SrAl4O7(100) (C2/c) grown on NbBO4(110) (I4_1/amd) by r²SCAN+rVV10 => W_sep 1.19 J/m^2, minimum atom–atom distance between film and substrate 1.86 angstrom
MoS2(0001) (R3m) grown on Bi2Te2Se(0001) (R-3m) by r²SCAN+rVV10 => W_sep 0.26 J/m^2, minimum atom–atom distance between film and substrate 3.47 angstrom, interfacial dipole energy 0.14 eV
P42/nmc ZrO2(001) on Pnma TcP3(100) by r²SCAN+rVV10 => W_sep 1.15 J/m^2, minimum atom–atom distance between film and substrate 1.63 angstrom, interfacial dipole energy -0.820 eV
ScNiSb(110) (F-43m) grown on ZnTe(110) (F-43m) by r²SCAN+rVV10 => W_sep 1.71 J/m^2, minimum atom–atom distance between film and substrate 2.60 angstrom, interfacial dipole energy -0.00245 eV
C2/m Ga2O3(100) on Pm-3m RbAu(110) by r²SCAN+rVV10 => W_sep 0.80 J/m^2, minimum atom–atom distance between film and substrate 2.64 angstrom, interfacial dipole energy 1.77 eV
VP(10-10) (P6_3/mmc) grown on Ti5Se4(110) (I4/m) by r²SCAN+rVV10 => W_sep 1.06 J/m^2, minimum atom–atom distance between film and substrate 2.43 angstrom, contact potential difference 1.28 eV
Ag2F(01-11) (P-3m1) grown on V(110) (Im-3m) by r²SCAN+rVV10 => W_sep 3.60 J/m^2, minimum atom–atom distance between film and substrate 2.00 angstrom, contact potential difference -0.25 eV
La2Zr2O7(110) (Fd-3m) grown on CdP2(100) (Pna2_1) by r²SCAN+rVV10 => W_sep 0.57 J/m^2, minimum atom–atom distance between film and substrate 2.21 angstrom, interfacial dipole energy -0.89 eV
Fm-3m LiF(100) on P42/nmc ZrO2(001), fit 2 by r²SCAN+rVV10 => W_sep 0.550 J/m^2, minimum atom–atom distance between film and substrate 1.93 angstrom, interfacial dipole energy -1.10 eV
CoSn2(101) (I4/mcm) grown on LaAlO3(11-20) (R-3c), coincidence cell 3 by r²SCAN+rVV10 (remark: this method failed a lab check: work of separation) => W_sep 0.754 J/m^2
Bi2O3(010) (P2_1/c) grown on AlN(11-20) (P6_3mc) by r²SCAN+rVV10 => W_sep 1.25 J/m^2, minimum atom–atom distance between film and substrate 1.77 angstrom, interfacial dipole energy -0.72 eV
Pd(001)/HfSiO4(101) interface by r²SCAN+rVV10 (remark: this method failed a lab check: a work of adhesion's change between two substrates) => W_sep 1.55 J/m^2, W_adh (upper limit 2 × metal surface energy) 1.55 J/m^2, Young contact angle θY 105 deg
Cu(110) (Fm-3m) grown on CdSe(110) (F-43m) by r²SCAN+rVV10 (remark: this method failed a lab check: work of separation) => W_sep 1.45 J/m^2
Cu(111)/ThO2(110) interface by r²SCAN+rVV10 (remark: this method failed a lab check: a work of adhesion's change between two substrates) => W_sep 0.950 J/m^2, W_adh (upper limit 2 × metal surface energy) 0.952 J/m^2, Young contact angle θY 119 deg
LaSn3(100) (Pm-3m) grown on HfO2(11-1) (P2_1/c) by r²SCAN+rVV10 (remark: this method failed a lab check: work of separation) => W_sep 1.12 J/m^2
P-4m2 AlGaAs2(100) [zincblende (110)] on P-3m1 BaMg2Bi2(10-11) by r²SCAN+rVV10 => W_sep 0.61 J/m^2, minimum atom–atom distance between film and substrate 2.58 angstrom, interfacial dipole energy 1.11 eV
TbMg(111) (Pm-3m) grown on ZrNi3(0001) (P6_3/mmc) by r²SCAN+rVV10 => W_sep 3.38 J/m^2, minimum atom–atom distance between film and substrate 2.65 angstrom, contact potential difference -2.03 eV
MoO2(100) (P4_2/mnm) grown on RuB2(110) (Pmmn), coincidence cell 3 by r²SCAN+rVV10 => W_sep 1.72 J/m^2, minimum atom–atom distance between film and substrate 1.40 angstrom, contact potential difference 0.881 eV
Cu2ZnGeTe4(001) (I-4) grown on ScF3(100) (Pm-3m) by r²SCAN+rVV10 => W_sep 0.32 J/m^2, minimum atom–atom distance between film and substrate 2.00 angstrom, interfacial dipole energy -0.31 eV
WS2(0001) (P6_3/mmc) grown on KI(100) (Fm-3m) by r²SCAN+rVV10 => W_sep 0.23 J/m^2, minimum atom–atom distance between film and substrate 3.54 angstrom, interfacial dipole energy 0.08 eV
TiN(100) (Fm-3m) grown on SiSe2(010) (Ibam) by r²SCAN+rVV10 (remark: this method failed a lab check: work of separation) => W_sep 0.501 J/m^2
Cu2SnTe3(010) (Imm2) grown on Nb3S4(10-10) (P6_3/m) by r²SCAN+rVV10 => W_sep 1.05 J/m^2, minimum atom–atom distance between film and substrate 2.74 angstrom, contact potential difference 0.58 eV